crystal, space group, method, remark, total energy with respect to the P312-ordered phase [meV per atom]
SrIrRhO6, No. 162, DFT (r2SCAN), doubtful: two programs disagree under PBEsol, 29.91
CsLiZrF6, No. 163, hybrid DFT (HSE06), -, -0.179